DFT results

## AlPtCu4 (F-43m)
PBEsol results
unit-cell volume (Z = 4): 299.7 Å³

## stannite Cu2ZnSiTe4
HISS+SOC results
unit-cell volume: 425.9 Å³
number of atoms in the cell: 16

## Ag2CdGeTe2Se2 (C2)
r²SCAN+rVV10 results
cell volume V (16 atoms): 460.3 Å³
volume per atom: 28.77 Å³

## TlBr2I (P63/mmc)
AM05 results
volume of the unit cell: 401.6 Å³
number of formula units Z: 2

## Hg2SSe (P3m1)
vdW-DF2 results
unit-cell volume: 128.3 Å³
number of formula units Z: 1

## α-RbAlF4 (P4/mbm)
PET-MAD-S 1.6 (machine-learned potential) results
unit cell volume: 164.6 Å³
number of formula units Z: 2
volume per atom: 13.72 Å³

## Li9PN2 (R-3m)
PBEsol results
cell volume V (hexagonal axes, Z = 3): 485.2 Å³

## InSnSb (F-43m)
PBEsol+D3(BJ) results
unit cell volume (12 atoms): 359.0 Å³
volume per atom: 29.92 Å³

## calcium lanthanum aluminum oxide CaLaAlO4 (I4mm)
PBEsol results
conventional cell volume: 167.1 Å³
number of formula units Z: 2

## rubidium neodymium yttrium oxide Rb3Nd2YO6 (C2/m)
r²SCAN results
cell volume V (Z = 2): 438.7 Å³

## ordered GaTe0.5Se0.5 (P2/m)
r²SCAN+D3(BJ) results
volume of the unit cell (8 atoms): 220.8 Å³

## YNiNpO6 (P-31c)
r²SCAN+U results
unit-cell volume (18 atoms): 236.0 Å³
volume per atom: 13.11 Å³

## ordered Hf0.5Zr1.5CrN3 (P-3m1)
MACE-MPA-0 (machine-learned potential) results
volume of the conventional unit cell (12 atoms): 136.4 Å³
volume per atom: 11.37 Å³

## NaInGeS4 (I-4)
PBEsol results
unit-cell volume (Z = 2): 366.7 Å³
volume per atom: 26.19 Å³

## Y3Al2Sn2 (Immm)
r²SCAN results
cell volume V: 355.5 Å³
number of atoms in the cell: 14

## LiSbSe2 (Cm)
PET-MAD-S 1.6 (machine-learned potential) results
unit cell volume: 195.2 Å³
number of formula units Z: 2
volume per atom: 24.40 Å³